Calculated properties

| Crystal | Symmetry | Case | Functional | Remark | Result |
|---|---|---|---|---|---|
| anatase (TiO₂) | - | substitutional Nb impurity at the Ti site complexed with a substitutional Y impurity at the Ti site | r2SCAN meta-GGA | the host may rearrange around Nb_Ti–Y_Ti(+2); the host may rearrange around Y_Ti(+1) | association energy for Nb(Ti)⁺ + Y(Ti)⁺ ⇌ (Nb(Ti)-Y(Ti))²⁺ (isolated defects minus complex) -0.05 eV |
| monoclinic CsAgZrS₃ | P2₁/m | - | r2SCAN+rVV10 | - | barycentre of the filled part of the S 3p band referenced to the valence band edge Ev -2.64 eV |